Calculated properties

Task: estimate the r2SCAN meta-GGA result for monoclinic MgTi$_4$S$_8$ (C2/m, #12).
Answer: shear modulus 37.1 GPa, Young's modulus 91.1 GPa, Poisson ratio 0.23, density 3.13 g/cm³, hydrostatic bulk modulus 52.2 GPa and universal anisotropy index 1.2

Q: What does r2SCAN meta-GGA give for Hf3CoRh2 (P4/mmm)?
A: The shear modulus is 57.1 GPa, the Young's modulus is 155 GPa, the Poisson ratio is 0.35, the density is 13.2 g/cm³, the hydrostatic bulk modulus is 176 GPa and the universal anisotropy index is 0.55.